DFT results

CaAgSb (210) (Pnma) by the study of adsorption in HSE06+D4 (starting from r2SCAN's structures) → HSE06+D4 adsorption energy of oxygen 0.01 eV, HSE06+D4 adsorption energy of sulfur -0.94 eV, HSE06+D4 adsorption energy difference (O minus S) 0.956 eV